r2SCAN+U shifted to the HSE06 gap predicts that GeMoO4 in I41md has a refractive index at long wavelengths of 2.56, an electronic permittivity of 6.55, a refractive index at 589 nm of 1.98, a birefringence at long wavelengths of 0.133, a birefringence at 589 nm of 0.094 and an onset of direct absorption at 1 per μm of 1.15 eV.